Calculated properties

## RbHPO₃F [#14]
r2SCAN shifted to the HSE06 gap results
photon energy at which the direct absorption coefficient reaches 1 μm⁻¹: 7.95 eV
theoretical absorption threshold measured from the band-gap energy: 0.80 eV
photon energy at which the direct absorption coefficient reaches 10 μm⁻¹: 9.25 eV
direct absorption coefficient at 589 nm: 0.00 per μm
ideal solar cell efficiency for a 0.5 μm thick absorber with direct absorption only: 0.0 %

## ErCu₃O₈Se₂Cl francisite, at 300 K
r2SCAN meta-GGA results
3rd-order/2nd-order force ratio in percent for thermal displacements with classical statistics: 16
four-phonon scattering as a percentage of all scattering of heat-carrying phonons: 24
percentage contribution of tunneling to thermal conductivity: 31

## CeTl₄Se₄ [#12]
r2SCAN+rVV10 results
electron mass parallel to the b-axis: 18 m₀

## L21 MnRu₂Si, on the r2SCAN structure
RPA results
remark: from α-Mn
formation enthalpy: -0.47 eV/atom

## MgZrPdIn [F-43m]
WC results
formation enthalpy: -0.46 eV/atom

## SnLu₃C [#221]
PBEsol + SOC results
electron-phonon coupling parameter λep: 0.24
percentage of the electron-phonon coupling constant λ from the three lowest branches: 23 %
superconducting Tc: 0.00 K
superconducting critical temperature Tc (anisotropic calculation): 0.00 K
renormalized Sommerfeld coefficient γ0(1 + λep): 5.8 mJ/(K² mol of formula units)
Fermi-level density of states g(EF) summed over spin: 0.40 per eV per atom

## SiBPN4 [R3]
r2SCAN meta-GGA results
me* (DOS): 6.0 m₀
effective density of states in the conduction band at 300 K: 3.7e+20 cm⁻³
spacing of the two lowest CBs: 1.50 eV
effective mass (holes): 1.3 m₀
density-of-states mass md* for holes: 2.1 m₀
Nv at 300 K: 7.7e+19 cm⁻³

## 4H-SnS₂ [#186], chlorine replacing sulfur (Cl_S), site 2a at 0 0 0.12, in the growth that favours it most
r2SCAN+rVV10 with HSE06 band edges results
remark: further charges may be stable
defect formation energy at the valence band maximum (q = +1): -1.15 eV